We ran PBEsol with the coupling to phonons on Cu2SbS4 (P-3m1) and found that its electronic specific heat coefficient γ is 9.38 mJ/(mol K²).

We ran PBEsol with the coupling to phonons on hexagonal CaRh6Si3B (P-6m2, #187) and found that its electronic specific heat coefficient γ is 14.09 mJ/(mol K²).

We ran PBEsol with the coupling to phonons on ZrTiN (Imma) and found that its electronic specific heat coefficient γ is 3.93 mJ/(mol K²).

We ran PBEsol with the coupling to phonons on orthorhombic Sr2GaSn (Amm2, #38) and found that its electronic specific heat coefficient γ is 4.12 mJ/(mol K²).

When Ta2Nb (Fmmm) is calculated with PBEsol with the coupling to phonons, the electronic specific heat coefficient γ is 18.72 mJ/(mol K²).

We ran PBEsol with the coupling to phonons on cubic Li2PtAl (F-43m, #216) and found that its electronic specific heat coefficient γ is 4.47 mJ/(mol K²).

When Pd2HgPb2Bi (Fmm2) is calculated with PBEsol with the coupling to phonons, the electronic specific heat coefficient γ is 7.69 mJ/(mol K²).

When antiperovskite La3AlN (Pm-3m) is calculated with PBEsol with the coupling to phonons, the electronic specific heat coefficient γ is 8.70 mJ/(mol K²).

When rhombohedral BaCu2Ga (R-3m, #166) is calculated with PBEsol with the coupling to phonons, the electronic specific heat coefficient γ is 6.95 mJ/(mol K²).

When tetragonal ThBe2Si2 (I4/mmm, #139) is calculated with PBEsol with the coupling to phonons, the electronic specific heat coefficient γ is 7.74 mJ/(mol K²).

We ran PBEsol with the coupling to phonons on hexagonal RuZn3 (P63/mmc, #194) and found that its electronic specific heat coefficient γ is 5.37 mJ/(mol K²).

We ran PBEsol with the coupling to phonons on tetragonal Hf3Te2 (I4/mmm, #139) and found that its electronic specific heat coefficient γ is 6.78 mJ/(mol K²).

When SiB4P3 (P-43m) is calculated with PBEsol with the coupling to phonons, the electronic specific heat coefficient γ is 8.20 mJ/(mol K²).

We ran PBEsol with the coupling to phonons on cubic LaDyAl4 (F-43m, #216) and found that its electronic specific heat coefficient γ is 29.20 mJ/(mol K²).

We ran PBEsol with the coupling to phonons on orthorhombic AgSe2 (Pnnm, #58) and found that its electronic specific heat coefficient γ is 4.97 mJ/(mol K²).

We ran PBEsol with the coupling to phonons on rhombohedral LuScS2 (R-3m, #166) and found that its electronic specific heat coefficient γ is 7.61 mJ/(mol K²).